{"formula": "LiBH4·H2O", "sg": "P21/c", "xc": "r²SCAN+rVV10", "magnitude of the B quadrupole coupling constant [MHz]": 0.183, "highest zero-field quadrupole resonance frequency of the B nuclei [MHz]": 0.099, "V_zz at the O nucleus [×10²¹ V/m²]": -14.0, "EFG asymmetry parameter η at the O site": 0.78, "magnitude of the O quadrupole coupling constant [MHz]": 8.64, "highest zero-field quadrupole resonance frequency of the O nuclei [MHz]": 2.37}
{"formula": "triclinic O8 Sr1 Ti4", "sg": "P-1, triclinic", "xc": "r²SCAN+U", "V_zz at the Sr nucleus [×10²¹ V/m²]": -12.7, "EFG asymmetry parameter η at the Sr site": 0.04, "magnitude of the Sr quadrupole coupling constant [MHz]": 93.3, "highest zero-field quadrupole resonance frequency of the Sr nuclei [MHz]": 15.5}